DFT results

According to GFN1-xTB (tight binding), PbSi3CGe3 (P3m1) has a cell volume V (Z = 1) of 172.9 Å³.
According to r2SCAN, In5AlP4Sb2 (P3m1) has a cell volume V (12 atoms) of 332.9 Å³.
At the r2SCAN+rVV10 level, Mg3ONBr (R3m) shows a cell volume V (hexagonal axes, 18 atoms) of 252.2 Å³ and a volume per atom of 14.01 Å³.
According to r2SCAN+rVV10, CaAc2Ge2 (P4/mbm) has a cell volume V (Z = 2) of 304.4 Å³ and a volume per atom of 30.44 Å³.
At the r2SCAN level, MnCo5Tl6 (Cmmm) (remark: doubtful: it relaxed to a cell whose proportions differ from the given one's by over 8%) shows a cell volume V (Z = 2) of 444.4 Å³.
At the LDA level, Nb4RuAlC2 (P-3m1) shows a cell volume V of 219.1 Å³, a number of formula units Z of 2 and a volume per atom of 13.70 Å³.
According to r2SCAN, BaCaRh2N2 (P-4m2) has a cell volume V (6 atoms) of 110.1 Å³.
According to PBEsol, hafnium titanate (P4/nbm) has a cell volume V of 122.7 Å³, a number of atoms in the cell of 12 and a volume per atom of 10.22 Å³.
At the r2SCAN level, VCo2Al (Fm-3m) shows a cell volume V of 187.1 Å³ and a number of atoms in the cell of 16.
At the r2SCAN level, beta-iron monoboride (Pnma) shows a cell volume V (8 atoms) of 65.04 Å³ and a volume per atom of 8.130 Å³.
According to r2SCAN+rVV10, Ag3Sn2GeTe6 (C2/m) has a cell volume V of 634.6 Å³ and a number of formula units Z of 2.
At the r2SCAN level, Al5GaNP2As3 (Cm) shows a cell volume V of 474.3 Å³ and a number of formula units Z of 2.